crystal  space group  theory  result
As<sub>2</sub>Ni<sub>7</sub>Sb<sub>2</sub>Zn  No. 139  r2SCAN  nearest neighbours (Ni–As) 2.30 Å; nearest neighbours (Ni–Ni) 2.51 Å; nearest neighbours (Ni–Zn) 2.51 Å; nearest neighbours (Ni–Sb) 2.58 Å
La<sub>2</sub>Pd<sub>5</sub>Zn<sub>3</sub>  No. 72  r2SCAN  nearest neighbours (Pd–Zn) 2.51 Å; nearest neighbours (La–Pd) 3.02 Å
LiSn(PO4)(OH)  P-1  r2SCAN  nearest neighbours (H–O) 1.00 Å; nearest neighbours (P–O) 1.52 Å; nearest neighbours (Li–O) 1.95 Å; nearest neighbours (Sn–O) 2.03 Å
Ag<sub>3</sub>Se<sub>3</sub>Sn  No. 148  r2SCAN  nearest neighbours (Ag–Se) 2.66 Å; nearest neighbours (Sn–Se) 2.89 Å
Pt5CuZn4  P4/mmm  r2SCAN  nearest neighbours (Pt–Cu) 2.63 Å; nearest neighbours (Pt–Zn) 2.63 Å
As<sub>6</sub>BaPd<sub>4</sub>  No. 15  r2SCAN  nearest neighbours (As–As) 2.43 Å; nearest neighbours (Pd–As) 2.45 Å; nearest neighbours (Ba–Pd) 2.97 Å
AsCs<sub>2</sub>I<sub>6</sub>Li  No. 225  r2SCAN+rVV10  nearest neighbours (As–I) 2.86 Å; nearest neighbours (Li–I) 2.95 Å; nearest neighbours (Cs–I) 4.11 Å
Rh5GeSi2  Pbam  r2SCAN  nearest neighbours (Rh–Si) 2.31 Å; nearest neighbours (Rh–Ge) 2.40 Å